Computed values

We ran r²SCAN on Y₁₁Mn₁₂C₁₈ in I4̄3m, #217 and found that its cell volume V (82 atoms) is 1070 Å³. When RbIO3 in R3m is calculated with r2SCAN+rVV10, the cell volume V (hexagonal axes, 15 atoms) is 270.5 Å³. When V3FeAl2C2 in P3m1 is calculated with GGA-PBEsol, the cell volume V (Z = 1) is 91.84 Å³. We ran AM05 on InAlPSb in Pmm2 and found that its cell volume V is 109.9 Å³ and its number of atoms in the cell is 4. We ran HSE03 on Rh4NiRuAl6 in I4/mmm and found that its cell volume V (Z = 2) is 309.5 Å³ and its volume per atom is 12.89 Å³. We ran GGA-PBEsol on Cd₄GeS₅ in I4/mmm, #139 and found that its cell volume V (20 atoms) is 390.6 Å³. When Ba₄Pt₄ZnCd₃ in Imm2, #44 is calculated with PET-MAD-S 1.6 (machine-learned potential), the cell volume V is 669.2 Å³, the number of formula units Z is 2 and the volume per atom is 27.88 Å³. We ran r2SCAN+rVV10 on Y2BiSe in R-3m and found that its cell volume V (hexagonal axes) is 327.0 Å³, its number of atoms in the cell is 12 and its volume per atom is 27.25 Å³. We ran r²SCAN on EuMoO4 in I41/a and found that its cell volume V (24 atoms) is 332.8 Å³. We ran revTPSS on Cu2RuI5 in Cm and found that its cell volume V (Z = 2) is 465.4 Å³ and its volume per atom is 29.09 Å³. When Ca₃LaS₄ in Cmmm, #65 is calculated with r²SCAN, the cell volume V is 379.4 Å³ and the number of formula units Z is 2. When Na3Co2SbO6 in C2/m is calculated with r2SCAN+U+rVV10, the cell volume V (Z = 2) is 262.8 Å³. We ran r²SCAN on Ni₈Al₁₅SiO₃₂ in Cmm2, #35 and found that its cell volume V (Z = 2) is 1036 Å³ and its volume per atom is 9.250 Å³. When Cd₄Sb₂Se in P6̄m2, #187 is calculated with r²SCAN, the cell volume V (7 atoms) is 238.0 Å³ and the volume per atom is 34.00 Å³. We ran HSE on VSb₄ in C2/c, #15 (remark: doubtful: it relaxed to a cell whose proportions differ from the given one's by over 8%) and found that its cell volume V is 579.1 Å³, its number of atoms in the cell is 20 and its volume per atom is 28.96 Å³. We ran HSE on ThSi2-type barium digermanide and found that its cell volume V is 336.2 Å³ and its number of formula units Z is 4. When ordered Cd₀.₅Zn₀.₅Se in Pna2₁, #33 is calculated with GGA-PBEsol, the cell volume V (16 atoms) is 402.3 Å³. We ran rev-vdW-DF2 on thiocyanogen (C₂N₂S₂) in C2, #5 and found that its cell volume V is 222.4 Å³, its number of atoms in the cell is 12 and its volume per atom is 18.53 Å³. When ordered MoS₁.₅Se₀.₅ in R3m, #160 is calculated with GFN1-xTB (tight binding) (remark: doubtful: it relaxed to a cell whose proportions differ from the given one's by over 8%), the cell volume V (hexagonal axes) is 330.1 Å³ and the number of atoms in the cell is 18. When CrGeNbO₆ in P4₂nm, #102 is calculated with r2SCAN+U, the cell volume V (Z = 2) is 186.5 Å³. We ran HSE on Ni₂AuCu in Cmmm, #65 (remark: doubtful) and found that its cell volume V is 109.3 Å³ and its number of atoms in the cell is 8. When sodium copper trifluoride (NaCuF₃) in Pnma, #62 is calculated with PET-OMat-S (machine-learned potential), the cell volume V (20 atoms) is 243.8 Å³. When HfWTi₂Si₄ in Pmm2, #25 is calculated with HISS, the cell volume V (8 atoms) is 121.6 Å³. When YTaN₂O in Pmc2₁, #26 is calculated with AM05, the cell volume V (10 atoms) is 124.5 Å³ and the volume per atom is 12.45 Å³. When NaScAg₂Cl₆ in R3, #146 is calculated with optPBE-vdW (remark: doubtful), the cell volume V (hexagonal axes) is 738.9 Å³ and the number of formula units Z is 3. We ran r²SCAN on Sc3ReB7 in Cmcm and found that its cell volume V is 453.6 Å³ and its number of formula units Z is 4. We ran r²SCAN on Sr₂H₃NO₆ in P6̄2m, #189 and found that its cell volume V (Z = 1) is 134.0 Å³ and its volume per atom is 11.17 Å³. When AuCd-type MoIr is calculated with r²SCAN, the cell volume V (Z = 2) is 59.14 Å³. We ran GGA-PBEsol on Nb₃Mo₂ in I4/mmm, #139 and found that its cell volume V is 165.2 Å³ and its number of atoms in the cell is 10. When germanium (Ge) is calculated with GGA-PBE, the cell volume V (8 atoms) is 191.0 Å³. When Ba2ThC6 in P21/c is calculated with r2SCAN+rVV10, the cell volume V is 711.7 Å³, the number of formula units Z is 4 and the volume per atom is 19.77 Å³. We ran r2SCAN+rVV10 on Tl₃SI in R3c, #161 and found that its cell volume V (hexagonal axes, 30 atoms) is 1094 Å³.